When Tc3Se4I (P21/c) is calculated with r2SCAN+rVV10, the electrons per atom (filled shells, Tc 4d) is 5.8, the band centre from the valence band top (filled shells, Tc 4d) is -2.91 eV, the electrons per atom (filled shells, Se 4p) is 4.3, the band centre from the valence band top (filled shells, Se 4p) is -2.99 eV, the electrons per atom (filled shells, I 5p) is 5.2 and the band centre from the valence band top (filled shells, I 5p) is -2.31 eV.